Simulation summary

compound, symmetry, functional, remark, net magnetic moment μ [μ_B/atom]
orthorhombic Li2SiAs2, "Fdd2, #43", DFT-r2SCAN, -, 0.00
tetragonal Fe2PtB2, "P4/mbm, #127", DFT (LDA), -, 0.62
monoclinic TlCuAsO4, "C2/c, #15", DFT-r2SCAN, -, 0.00
rhombohedral CoNi4Cu11, "R3m, #160", DFT-r2SCAN, the magnetic order is undecided, 0.21
NbS2, P-6m2, r2SCAN+rVV10, -, 0.00
orthorhombic Sr2NiHfS5, "Cmc21, #36", DFT-r2SCAN, -, 0.00
orthorhombic CaLaGa3S7, "Cmm2, #35", r2SCAN+rVV10, -, 0.00
monoclinic Co2Ni8Ge, "C2/m, #12", DFT-r2SCAN, -, 0.75
rhombohedral Ba2Ag17, "R-3m, #166", r2SCAN+rVV10, -, 0.00
orthorhombic Hf2ZrMn, "Cmcm, #63", DFT-r2SCAN, -, 0.00
tetragonal FeCuGa2, "P4/mmm, #123", DFT-PBEsol, -, 0.39
hexagonal Y10In3Te3, "P-62m, #189", DFT-r2SCAN, -, 0.00